Simulation summary

intermetallic FePtCu2 (P4mm) by DFT-r2SCAN => unit cell volume (4 atoms) 50.99 Å³
SmScRu2Si2 (samarium scandium ruthenium silicide) (P4/nmm) by DFT-r2SCAN => unit cell volume (Z = 2) 225.1 Å³
LiGaTeCl2 (Pmn21) by r2SCAN+rVV10 => unit cell volume 263.4 Å³, number of formula units Z 2, volume per atom 26.34 Å³
BiFeO2F2 (C2/c) by PBE+U => unit cell volume 348.7 Å³, number of formula units Z 4, volume per atom 14.53 Å³
CsAuS (cesium gold sulfide) (Cmcm) by DFT-r2SCAN => unit cell volume 407.6 Å³, number of formula units Z 4
intermetallic Pt2Cu (C2/c) by DFT-HSE06 => unit cell volume (12 atoms) 170.7 Å³
Mg2B (magnesium boride) (C2/m) by DFT-PBEsol (remark: doubtful: it relaxed to a cell whose proportions differ from the given one's by over 8%) => unit cell volume 188.3 Å³, number of formula units Z 4, volume per atom 15.69 Å³
PtPdTe3S (P3m1) by rev-vdW-DF2 => unit cell volume 142.3 Å³, number of formula units Z 1